Simulation summary

Formula  Space group  Method  Remark  Result
In2Ir  P-62m  rev-vdW-DF2  -  volume of the conventional unit cell (Z = 3) 176.5 Å³; volume per atom 19.61 Å³
AlTi5Zn4  P4/mmm  GGA-PBEsol  -  cell volume (Z = 1) 150.0 Å³; volume per atom 15.00 Å³
H2Mg7O16Si4  C2  PBE0  -  conventional cell volume (Z = 2) 540.0 Å³
CuLa3O2S3  Pnma  revPBE+D3  -  cell volume 670.0 Å³; number of atoms in the cell 36; volume per atom 18.61 Å³
monoclinic O49W18  -  revTPSS  -  conventional cell volume (Z = 1) 894.4 Å³
Au3Bi2Ge  I4/mmm  SevenNet-0 (machine-learned potential)  doubtful: it relaxed to a cell whose proportions differ from the given one's by over 8%  unit cell volume (12 atoms) 290.0 Å³
HfMo2N2  Immm  r2SCAN+rVV10  -  unit cell volume (10 atoms) 119.0 Å³; volume per atom 11.90 Å³
CoF2  P-3m1  r2SCAN+U  -  unit-cell volume (3 atoms) 37.80 Å³
B2NP  R3m  SevenNet-l3i5 (machine-learned potential)  -  volume of the unit cell (hexagonal axes) 199.3 Å³; number of formula units Z 6
AlLiS3Zn  Cc  r²SCAN  -  cell volume V (Z = 4) 475.0 Å³
Mg2Al2Si2O9  P-3c1  r²SCAN  -  unit cell volume (Z = 2) 256.2 Å³
Mg5S4Te  I-4m2  HSE  -  cell volume 490.7 Å³; number of formula units Z 2; volume per atom 24.54 Å³
C10H11BrClNO3  P2_1  r2SCAN+rVV10  -  volume of the unit cell (Z = 2) 537.3 Å³
BaBi2ZrO6  R-3  SCAN+rVV10  -  cell volume V (hexagonal axes) 515.9 Å³; number of atoms in the cell 30
Ca4Li3NaSn4Tl4  P-43m  PET-MAD-S 1.6 (machine-learned potential)  -  cell volume V 411.2 Å³; number of formula units Z 1
Bi2Ir  P2_1/c  r²SCAN  -  unit cell volume (12 atoms) 300.6 Å³